HSE06 run on BiInTe2 (bismuth indium telluride) in R3m, tellurium-site nitrogen (N(Te)), Wyckoff position 3a (0, 0, 0.41) (remark: The perfect crystal gains by a distortion that a defect or a carrier set off in another calculation, so it is probably unstable at 0 K, and these numbers are for the undistorted form) finished: (0/-1) charge transition level above the VBM = 0.00 eV, (0/-1) charge transition level below the CBM = 0.15 eV
mBEEF run on InO (indium oxide) in I4/mmm, under 2 GPa finished: average volume per atom = 18 Å³ per atom
r²SCAN run on Ti8ON7 in Fm-3m, titanium 2p core state, reference: titanium, in space group 194 finished: binding energy relative to the Fermi level = 454.75 eV, ΔBE = 0.95 eV, initial-state CLS = 1.03 eV, final-state part of the XPS binding energy shift = -0.08 eV
perturbation theory (r²SCAN) run on Ru2GeSi in P21, temperature: 600, bands: hse06, carriers: holes, doping: 19 finished: ion-clamped dielectric constant passed to AMSET = 37.7
r²SCAN run on Sc5P4O in I4 finished: C16 = 1.9 GPa
PBEsol+D3(BJ) run on Mg4Bi2AsPO12 in Amm2 (remark: doubtful: it includes the strain energy of another functional's geometry) finished: formation enthalpy = -2.1 eV/atom
r²SCAN run on La2ZnSi3 in P-6m2 finished: modulus of the zinc nuclear quadrupole coupling e²Qq/h = 15.6 MHz, highest nuclear quadrupole resonance frequency of zinc = 4.69 MHz
r²SCAN+rVV10 run on Sr4BiPO in I4mm finished: Sr-projected ⟨ωph⟩ = 111 cm^-1, Bi-projected ⟨ωph⟩ = 71 cm^-1, P-projected ⟨ωph⟩ = 177 cm^-1, O-projected ⟨ωph⟩ = 337 cm^-1
r²SCAN+U run on MnTeO5 in P21/c finished: magnetic moment per atom = 0.0 Bohr magnetons per atom
r²SCAN+U run on CuMgNi2O4 (copper magnesium nickel oxide) in I4/mcm finished: decomposition energy ΔEd (compound minus competing phases) = 35 meV/atom
r²SCAN+U+rVV10 run on Rb2WBr4F2 in C2/m finished: electron effective mass = 21.00 m_0
r²SCAN run on RbF2 in I4/mmm finished: effective mass of holes in the a–b plane = 20 m_0, hole effective mass along c = 7.0 m_0
r²SCAN+SOC run on Zn3Al2S6 (zinc aluminum sulfide) in R3, n-type carriers finished: thermoelectric power at 600 K and a carrier density of 1e+18 cm⁻³ = -409 μV K⁻¹, thermoelectric power at 600 K and a carrier density of 1e+19 cm⁻³ = -220 μV K⁻¹, thermoelectric power at 600 K and a carrier density of 1e+20 cm⁻³ = -103 μV K⁻¹
MACE-MPA-0 (machine-learned potential) run on TiZrTa2Si2 (titanium zirconium tantalum silicide) in I4mm finished: lowest Γ-point phonon frequency excluding acoustic modes (imaginary reported as negative) = 119.3 cm^-1
r²SCAN run on intermetallic La5AuSn2 in Pbam finished: worst-axis resistivity scaling figure of merit ρ0 × λ = 66.8 ×10⁻¹⁶ Ω m²
HSE06+SOC run on AgBiCr4O14 (silver bismuth chromium oxide) in I4, holes (remark: The holes are so heavy that they may hop rather than move in bands, which the calculation assumes) finished: thermoelectric power at 900 K and a carrier density of 1e+18 cm⁻³ = 812 μV K⁻¹, thermoelectric power at 900 K and a carrier density of 1e+19 cm⁻³ = 614 μV K⁻¹, thermoelectric power at 900 K and a carrier density of 1e+20 cm⁻³ = 415 μV K⁻¹, thermoelectric power at 900 K and a carrier density of 1e+21 cm⁻³ = 215 μV K⁻¹